{"compound": "Er2MnIr3", "space_group": "P63/mmc", "method": "r2SCAN", "compression modulus [GPa]": 176}
{"compound": "ilmenite MgTiO3", "system": "N_O center", "method": "r²SCAN with HSE06 band edges", "ZPL of the conduction-band-to-defect transition (initial charge state 0) [eV]": 3.02}
{"compound": "orthorhombic Ge3 Sb1 V12", "space_group": "Pmmm", "method": "r2SCAN", "3d orbital population per V atom (occupied states)": 4.0, "vanadium 3d band centre (filled states only, Fermi level at zero) [eV]": -1.45, "4s orbital population per Ge atom (occupied states)": 1.3, "germanium 4s band centre (filled states only, Fermi level at zero) [eV]": -9.55, "4p orbital population per Ge atom (occupied states)": 3.3, "germanium 4p band centre (filled states only, Fermi level at zero) [eV]": -3.54}
{"compound": "orthorhombic As2 Mg3", "space_group": "Fdd2", "system": "carriers: both", "method": "HSE06 with spin-orbit coupling where it matters, averaged at 300 K, over all directions", "average hole effective mass (HSE06) [m_0]": 0.60}
{"compound": "Hf5Sn3/Si(100)", "method": "r2SCAN", "energy per unit interface area [J/m^2]": 0.29}
{"compound": "4H-SiC", "space_group": "P63mc", "system": "Ni_C center, Wyck. 2a, frac. coords. 0 0 0.19", "method": "r²SCAN with HSE06 band edges", "trap level Et − Ev (+/2+) [eV]": 1.53, "trap depth Ec − Et (+/2+) [eV]": 1.61, "trap level Et − Ev (0/+) [eV]": 2.04, "trap depth Ec − Et (0/+) [eV]": 1.10, "trap level Et − Ev (-/0) [eV]": 2.81, "trap depth Ec − Et (-/0) [eV]": 0.33}
{"compound": "monoclinic La1 Na3 Np2 Se6", "space_group": "C2/m", "method": "r²SCAN+rVV10", "me* along b [m_0]": 0.38, "electron m* (∥ a) [m_0]": 0.39, "effective mass of electrons along the ab-plane normal [m_0]": 0.67}
{"compound": "trigonal Br6 Ge1 Sn2", "space_group": "P-3m1", "method": "r²SCAN+rVV10", "average net Bader charge per Sn atom [e]": 1.16, "average net Bader charge per Ge atom [e]": 1.02, "average net Bader charge per Br atom [e]": -0.56}
{"compound": "monoclinic Ir1 Mn3 Zr4", "space_group": "P2/m", "method": "r2SCAN", "largest spin magnetic moment in an atom-centered sphere [Bohr magnetons]": 3.61}
{"compound": "monoclinic Mn4 O12 Sr7", "space_group": "P21/c", "method": "r²SCAN+U", "compression modulus [GPa]": 89}
{"compound": "tetragonal Al1 In2 Sb3", "space_group": "I-4m2", "method": "r²SCAN+rVV10", "hole effective mass in the ab plane [m_0]": 0.29, "hole effective mass along the c axis [m_0]": 0.36}
{"compound": "rhombohedral Al1 Au4 Ca1 Sc2", "space_group": "R-3m", "method": "r2SCAN", "interband imaginary permittivity ε″ at 0.5 eV": 48, "interband imaginary permittivity ε″ at 0.75 eV": 57, "interband imaginary permittivity ε″ at 1 eV": 54, "interband imaginary permittivity ε″ at 1.25 eV": 38, "interband imaginary permittivity ε″ at 1.5 eV": 24, "interband imaginary permittivity ε″ at 2 eV": 17}